## tetragonal CuAlS$_{2}$(101)/half-Heusler YPtSb(110) stack
r2SCAN+rVV10 results
ideal work of separation: 1.15 J/m^2
shortest film–substrate distance: 2.44 Å
interfacial dipole: 1.31 eV

## HoCr2Si2 (I4/mmm)
r2SCAN results
vibrational contribution to the free energy at 50 K: 43 meV per atom
vibrational contribution to the free energy at 100 K: 41 meV per atom
vibrational contribution to the free energy at 200 K: 27 meV per atom
vibrational contribution to the free energy at 298 K: 4 meV per atom
vibrational contribution to the free energy at 600 K: -107 meV per atom
vibrational contribution to the free energy at 1000 K: -314 meV per atom

## NiPa$_{4}$O$_{10}$ (P$\bar{1}$, triclinic)
r2SCAN+U results
Fermi-level spin polarization: -98 %

## Sr$_{2}$WN$_{3}$ (P$\bar{1}$, triclinic), at 300 K
r2SCAN results
lattice contribution to the thermal conductivity parallel to a: 2.8 W/m-K
lattice thermal conductivity along the b axis: 3.4 W/m-K
κ$_{ph}$ ∥ c: 3.5 W/m-K

## 2H-tungsten disulphide (P6$_{3}$/mmc, hexagonal), Hf dopant on a W site (HfW), in the growth that favours it most
r2SCAN+rVV10 with HSE06 band edges results
formation energy at the VBM for charge state +1: 2.44 eV
formation energy at the VBM for charge state 0: 1.61 eV
formation energy at the VBM for charge state -1: 1.95 eV
formation energy at the VBM for charge state -2: 2.77 eV

## double perovskite Ba2YBiO6 (Fm-3m)
r2SCAN results
ΔE$_{hull}$: 7 meV per atom
E$_{coh}$: 5.42 eV/atom
ρ: 6.97 g/cm³
formation energy E$_{f}$ calculated with spin–orbit coupling (SOC): -2.621 eV/atom

## Y$_{4}$AuO$_{7}$ (C2/m, monoclinic)
r2SCAN results
CIELAB lightness L*: 41
a* value: 0.00
CIE 1976 b* coordinate: -10
CIELAB chroma: 10

## Y$_{2}$Rh$_{4}$Ga$_{5}$ (Fmmm, orthorhombic)
r2SCAN results
energy width ΔE of the hyperbolic window: 0.00 eV
average interband ε₂ between 800 and 2500 nm: 33

## La3FeC3 (Cmcm), (001) surface, 10.9 Å film
HSE12s results
remark: doubtful: it includes the strain energy of another functional's geometry
specific surface energy: 0.95 J/m^2

## Rb6AuI3Br2 (C2/m)
r2SCAN+rVV10 results
per-axis rms displacement of Rb atoms from equilibrium at 298 K: 0.184 Å
per-axis rms displacement of Au atoms from equilibrium at 298 K: 0.199 Å
per-axis rms displacement of I atoms from equilibrium at 298 K: 0.185 Å
per-axis rms displacement of Br atoms from equilibrium at 298 K: 0.181 Å

## La$_{2}$Ni$_{5}$C$_{3}$ (P4/mbm, tetragonal)
r2SCAN + SOC results
remark: The undoped crystal's own electrons and holes change the coefficient by 10 μV/K or more up to 10²¹ per cm³ at 300 K, up to 10²¹ at 600 K and up to 10²¹ at 900 K, and the second set's often at heavier doping and lower temperature too. Those values hang on the overlap, and on giving electrons and holes the same relaxation time. r2SCAN can close a real gap
intrinsic Seebeck coefficient along the a axis at 300 K: 56 uV/K
intrinsic Seebeck coefficient along the a axis at 600 K: 57 uV/K
intrinsic Seebeck coefficient along the a axis at 900 K: 38 uV/K
Seebeck coefficient along c at zero doping and T = 300 K: 23 uV/K
Seebeck coefficient along c at zero doping and T = 600 K: 0 uV/K
Seebeck coefficient along c at zero doping and T = 900 K: -17 uV/K

## CuAuTeSe$_{3}$ (P2$_{1}$/m, monoclinic)
r2SCAN + SOC results
remark: The undoped crystal's own electrons and holes change the coefficient by 10 μV/K or more up to 10¹⁹ per cm³ at 300 K, up to 10²⁰ at 600 K and up to 10²⁰ at 900 K, and the second set's often at heavier doping and lower temperature too. Those values, of which some even have their sign reversed, hang on the gap, and on giving electrons and holes the same relaxation time. r2SCAN usually makes a gap too narrow. HSE06 gives these bands a gap of 0.37 eV
Seebeck coefficient S of the undoped material in its most conductive direction at 600 K: -154 uV/K
Seebeck coefficient S of the undoped material in its most conductive direction at 900 K: -138 uV/K
S (undoped, second-best conducting axis, 600 K): 32 uV/K
S (undoped, second-best conducting axis, 900 K): 30 uV/K

## YbFe$_{2}$Al$_{10}$ (Cmcm, orthorhombic)
r2SCAN results
DOS(E$_{F}$) (with SOC): 0.54 per eV per atom

## TlCr$_{2}$V$_{3}$S$_{8}$ (Cm, monoclinic)
r2SCAN results
effective DOS N$_{v}$ (T = 300 K): 4.4e+19 per cm³
energy offset ΔE to the next same-spin valence band: 0.25 eV
energy distance to the opposite-spin VBM: 0.07 eV

## La$_{3}$IrC$_{4}$ (C2/m, monoclinic)
r2SCAN results
La 5d projected DOS at the Fermi level (states/eV per La atom): 0.32
La 4f projected DOS at the Fermi level (states/eV per La atom): 0.047
Ir 5d projected DOS at the Fermi level (states/eV per Ir atom): 0.084
C 2p projected DOS at the Fermi level (states/eV per C atom): 0.067

## La3SiO2N3 (Fmm2)
HSE06 results
computed band gap: 2.48 eV

## Li$_{5}$NbO$_{5}$ (C2/m, monoclinic)
r2SCAN results
shear modulus: 71.7 GPa
Young's modulus (Y): 176 GPa
ν: 0.23
ρ: 3.24 g/cm³
incompressibility K: 105 GPa
Ranganathan–Ostoja-Starzewski anisotropy index: 0.52

## D019 Ti$_{3}$In, (10$\bar{1}$0)-oriented surface, terminated by TiIn over 2 Ti
r2SCAN results
specific surface energy: 1.80 J/m^2

## ZnBe$_{2}$O$_{3}$ (I$\bar{4}$m2, tetragonal)
HSE06 results
cell volume per atom: 8.3 Å^3/atom

## Cs$_{7}$LiPb$_{8}$ (C2/c, monoclinic)
r2SCAN+rVV10 results
magnetic moment per atom: 0.00 μB/atom

## mackinawite (ferrous sulfide), at 600 K
r2SCAN+rVV10 results
phonon thermal conductivity in the a direction inside one 100 nm grain: 4.3 W/m-K
intragrain lattice thermal conductivity along b for a grain size of 100 nm: 4.3 W/m-K
c-axis lattice thermal conductivity of a single 100 nm grain: 0.56 W/m-K

## ScNi$_{2}$Sn (P6$_{3}$/mmc, hexagonal), 119Sn nuclear gamma resonance (NGR) spectrum
r2SCAN results
isomer shift (IS) at the Sn site relative to CaSnO$_{3}$ or SnO$_{2}$: 1.34 mm/s
QS(Sn): 0.96 mm/s
principal EFG component V$_{zz}$ at the Sn site: -11.6 ×10²¹ V/m²
EFG asymmetry parameter η at the Sn site: 0.00

## HgBr$_{3}$ (C2, monoclinic)
EV93 results
average high-frequency dielectric constant: 4.022
polarization-averaged long-wavelength refractive index: 2.005

## Sc$_{2}$Zr$_{3}$Ru$_{2}$ (C2/m, monoclinic)
r2SCAN results
average interband ε₂ between 800 and 2500 nm: 42

## MgAl$_{4}$VO$_{8}$ (R3m, rhombohedral)
r2SCAN+U results
Neel temperature: 4.8 K
mean-field ordering temperature: 8.9 K
θ$_{CW}$: -16 K
spin-wave bandwidth: 2.2 meV
maximum magnon velocity: 1.6 km/s
minimum spin-wave velocity: 0.26 km/s

## Ge3O4 (P42/mbc), interstitial H
r2SCAN with HSE06 band edges results
(-/+) CTL above the VBM: 1.92 eV
(-/+) CTL below the CBM: 1.26 eV

## Mg$_{2}$NiIn$_{2}$ (I4$_{1}$/amd, tetragonal)
r2SCAN results
electronic density of states at the Fermi level N(E$_{F}$): 0.44 per eV per atom

## Cs$_{2}$TlCl$_{3}$ (R$\bar{3}$c, rhombohedral)
r2SCAN+rVV10 results
electron effective mass m*: 0.91 m_e

## MgNb$_{2}$N$_{3}$ (P6$_{3}$/mcm, hexagonal), gap: HSE06, wavelength: 248, period: 100, width: 30, height: 150
an index that was given by hand results
remark: with an index that was given by hand
WGP extinction ratio at 248 nm: 57.4 dB
transmission of the wire grid at 248 nm: 41 %
thin-film refractive index (n) at λ = 248 nm: 2.79
248 nm k value of the film: 1.64

## MgNiAs (P4/nmm, tetragonal)
r2SCAN results
principal EFG component V$_{zz}$ at the Mg site: -0.95 ×10²¹ V/m²
EFG asymmetry parameter η at the Mg site: 0.00
size of the Mg NMR quadrupolar coupling C$_{Q}$: 4.57 MHz
highest nuclear quadrupole resonance frequency of magnesium: 1.37 MHz
principal EFG component V$_{zz}$ at the Ni site: 2.01 ×10²¹ V/m²
EFG asymmetry parameter η at the Ni site: 0.00

## Zr$_{3}$B$_{4}$ (Immm, orthorhombic)
PET-OMat-S (machine-learned potential) results
formation energy: -0.83 eV/atom

## LaY4As5 (C2/m)
r2SCAN+rVV10 results
real dielectric function ε$_{1}$(633 nm): 8.2
imaginary dielectric function ε$_{2}$(633 nm): 10